First-principles data

| Formula | Symmetry | Case | Theory | Isomer shift against InSb (Sb) [mm/s] | Quadrupole coupling (Sb) [mm/s] | Field gradient Vzz (Sb) [×10²¹ V/m²] | Field gradient's asymmetry (Sb) |
|---|---|---|---|---|---|---|---|
| Ca2InSbP | P2_1/m, monoclinic | Sb-121 Mossbauer data | r2SCAN+rVV10 | -0.82 | 13.08 | -29.8 | 0.54 |
| BaSb | Pbca, orthorhombic | Sb-121 Mossbauer data | r2SCAN+rVV10 | 0.32 | -18.47 | 42.1 | 0.08 |
| Zr5SbP2 | I4/mcm, tetragonal | Sb-121 Mossbauer data | DFT-r2SCAN | 2.48 | -2.77 | 6.31 | 0.00 |
| Cs7SbH2Br2 | Imm2, orthorhombic | Sb-121 Mossbauer data | r2SCAN+rVV10 | 0.36 | -1.34 | 3.06 | 0.19 |
| Au2Bi2Sb | R-3m, rhombohedral | Sb-121 Mossbauer data | r2SCAN+rVV10 | -1.71 | -1.25 | 2.86 | 0.00 |